Calculated properties

When hexagonal Cd5Au (space group P-62m, #189) is calculated with hybrid DFT (HSE06), the ΔH_f is -0.10 eV atom⁻¹.
We ran r2SCAN+rVV10 on orthorhombic UPt3Cs2Se6 (space group Fmmm, #69) and found that its ΔH_f is -1.04 eV atom⁻¹.